Simulation summary

When a S monovacancy in orthorhombic Cd2ZnSe2S in Cmc2_1, orthorhombic (at the defect's most favorable μ limit) is calculated with r2SCAN+rVV10 with HSE06 band edges (remark: further charges may be stable), the ΔEf(q = +2) with the Fermi energy at the VBM is -0.37 eV, the ΔEf(q = +1) with the Fermi energy at the VBM is 0.81 eV and the ΔEf(q = 0) with the Fermi energy at the VBM is 1.28 eV.
We ran r2SCAN on the (21-31) surface of SrPd3Zn2 in P6/mmm and found that its specific surface energy is 1.24 J m-2.
We ran SG4 on monoclinic MgCu5 in C2/m, monoclinic and found that its calculated Eg is 0.00 eV.
When La3Pt2Zn2Ge4 in Immm is calculated with r2SCAN, the real dielectric function ε1(633 nm) is 8.8 and the imaginary permittivity ε″ at 633 nm is 16.